Calculated properties

Calculations on U3SrCs2Se8 [R3m, #160] with r2SCAN+rVV10 yield a mean Bader charge on cesium atoms of 0.83 e, a mean Bader charge on strontium atoms of 1.49 e, a mean Bader charge on uranium atoms of 1.98 e and a mean Bader charge on selenium atoms of -1.14 e.
With r2SCAN+rVV10, we obtain for TeF4 [C2/c, #15] a mean Bader charge on tellurium atoms of 2.78 e and a mean Bader charge on fluorine atoms of -0.70 e.